[r²SCAN] YAg₂O₄ (yttrium silver oxide) in #15: minimum Ag–O interatomic distance = 2.00 Å, minimum Y–O interatomic distance = 2.37 Å
[HSE] wurtzite GaN in P63mc, F on N's site next to Si on Ga's site (remark: shallow levels aren't counted): max. stable charge state = 3 e, lowest stable charge state = 1 e
[r²SCAN] intermetallic Sc₃Rh₂PdSn₃ in #189: elastic shear modulus = 51.2 GPa, E-modulus = 135 GPa, transverse contraction ratio = 0.32, density = 7.87 g cm⁻³, bulk modulus of elasticity = 119 GPa, Ranganathan–Ostoja-Starzewski anisotropy index = 0.67
[r2SCAN+rVV10] Cs2SrCaAs2 in P-4m2: minimum Ca–As interatomic distance = 3.04 Å, minimum Sr–As interatomic distance = 3.04 Å, minimum Cs–As interatomic distance = 3.63 Å
[HSE] anatase (titania), F_O–V_Ti pair (remark: the host may rearrange around F_O–v_Ti(0)): metastable acceptor ionization energy (0/−1) = 1.92 eV, metastable (0/−1) defect level below the bottom of the conduction band = 1.72 eV
[r2SCAN with HSE06 band edges] monoclinic calcium gallate, Mg_Ga center, 4e site at (0.24, 0.06, 0.37), most favorable growth conditions for the defect: energy of defect formation with the Fermi level at the gap centre = 1.51 eV
[r²SCAN] Pb₈Cd(BO₃)₆ in #148: mean Bader charge on lead atoms = 1.40 e, mean Bader charge on cadmium atoms = 1.40 e, mean Bader charge on boron atoms = 2.40 e, mean Bader charge on oxygen atoms = -1.50 e
[r²SCAN] a-FeCoB (atomic ratio Fe:Co:B = 77:11:12) (remark: a learned potential made the glass): density = 7.598 g cm⁻³, mean coordination = 12.401, mean nearest-neighbour bond distance = 2.517 Å, formation energy relative to the pure elements = 0.060 eV atom⁻¹
[GAM] In₃Al₂N₄As in #44, +0.8% (001) biaxial strain: density of states N(E) averaged over approximately EF ± 0.2 eV = 0.088 states/eV per atom, E(ε) − E(0) = 0.764 meV/atom, mean in-plane stress (negative in compression) = 1.126 GPa
[G₀W₀@r2SCAN (with r2SCAN's spin-orbit coupling added)] Ca₃LaAs₃ (calcium lanthanum arsenide) in #161: calculated lowest direct energy gap at the G0W0 level including spin–orbit interaction = 1.71 eV, calculated difference between the direct and fundamental band gaps (G0W0+SOC) = 0.62 eV
[HSE] C₆H₆N₂O₂ in #14: calculated energy gap = 2.52 eV
[HSE06 + SOC] gallium antimonide/In₀.₈₇₅Al₀.₁₂₅As₀.₇₅Sb₀.₂₅ interface grown on GaSb(001): CBO (In₀.₈₇₅Al₀.₁₂₅As₀.₇₅Sb₀.₂₅ − GaSb) = -0.684 eV, VBO (GaSb − In₀.₈₇₅Al₀.₁₂₅As₀.₇₅Sb₀.₂₅) = 0.371 eV, calculated band gap Eg of GaSb = 0.589 eV, calculated band gap Eg of In₀.₈₇₅Al₀.₁₂₅As₀.₇₅Sb₀.₂₅ = 0.276 eV
[r2SCAN+rVV10] melt-quenched amorphous In₁₇.₁Ga₁₀.₆Ge₁₀.₂O₆₂ (remark: a learned potential made the glass): constant-volume specific heat (harmonic approximation, 100 K) = 0.183 J/g·K, constant-volume specific heat (harmonic approximation, 150 K) = 0.268 J/g·K, constant-volume specific heat (harmonic approximation, 200 K) = 0.334 J/g·K, constant-volume specific heat (harmonic approximation, 250 K) = 0.384 J/g·K, constant-volume specific heat (harmonic approximation, 300 K) = 0.422 J/g·K, constant-volume specific heat (harmonic approximation, 400 K) = 0.471 J/g·K
[DFT-LDA] Rb₄Li₄SeSTe₂ in #107: hole effective mass (harmonic mean over directions) = 0.784 m_e, GH = 15.43 GPa, VRH-averaged elastic modulus E = 38.72 GPa, maximum zone-centre vibrational frequency of the computational cell = 398.3 cm⁻¹, Voigt-Reuss-Hill Poisson ratio ν_VRH = 0.255, polycrystalline longitudinal elastic wave velocity vl = 3.498 km/s
[r²SCAN] carbon in #227, B_C–Hᵢ pair: Eb (positive if bound) for B_C′ + Hᵢ• -> (B_C-Hᵢ)× = 2.48 eV, Eb (positive if bound) for B_C′ + Hᵢ× -> (B_C-Hᵢ)′ = -0.06 eV, Eb (positive if bound) for B_C′ + Hᵢ′ -> (B_C-Hᵢ)′′ = -1.12 eV
[r2SCAN+rVV10] Cu₂GeTe₂Se in #44: net magnetic moment μ = 0.00 μ_B/atom